Computed values

DFT-r2SCAN gives Al₃IrSc₄ (Pmmm) a L* of 80, an a* of -1, a color parameter b* of 2 and a C* of 2.
DFT-r2SCAN gives Ga₆TcGd₂ (Fm3̄m) a L* of 76, an a* of -4, a color parameter b* of 5 and a C* of 6.
DFT-r2SCAN predicts that La4Ni13C4 (Cmmm) has a L* of 76, an a* of 1, a color parameter b* of 0.00 and a C* of 1.
DFT-r2SCAN predicts that Ca2MgCu2 (Immm) has a L* of 90, an a* of -4, a color parameter b* of 10 and a C* of 11.
DFT-r2SCAN predicts that Ta3Ir4Zn (P4/mmm) has a L* of 77, an a* of -1, a color parameter b* of -2 and a C* of 2.
DFT-r2SCAN predicts that Al₃Fe₂La (P6/mmm) has a L* of 78, an a* of -2, a color parameter b* of 4 and a C* of 5.
DFT-r2SCAN gives Cu₁₁Sr₃ (Immm) a L* of 82, an a* of 1, a color parameter b* of 6 and a C* of 6.
DFT-r2SCAN predicts that Pt₄YLa₂Ge₃ (P4̄m2) has a L* of 71, an a* of 1, a color parameter b* of -5 and a C* of 5.
DFT-r2SCAN gives Y₃CS₂ (Immm) a L* of 56, an a* of -5, a color parameter b* of -2 and a C* of 5.
DFT-r2SCAN predicts that ZnNi₅B₂ (Immm) has a L* of 78, an a* of 5, a color parameter b* of 4 and a C* of 6.
DFT-r2SCAN predicts that Pt₈LaCaB₂ (P6/mmm) has a L* of 80, an a* of 3, a color parameter b* of 3 and a C* of 4.
r²SCAN+rVV10 predicts that USbTe (P4/nmm) has a L* of 63, an a* of 0.00, a color parameter b* of -8 and a C* of 8.
DFT-r2SCAN predicts that Nd₅Si₃C (P6₃/mcm) has a L* of 73, an a* of -2, a color parameter b* of 4 and a C* of 4.
DFT-r2SCAN gives Pt2AlSi (P4mm) a L* of 72, an a* of -2, a color parameter b* of 0.00 and a C* of 2.
DFT-r2SCAN predicts that B2 WMo (Pm-3m) has a L* of 79, an a* of 1, a color parameter b* of -1 and a C* of 1.
DFT-r2SCAN predicts that Sc3Rh7As4 (C2/m) has a L* of 78, an a* of 0.00, a color parameter b* of 3 and a C* of 3.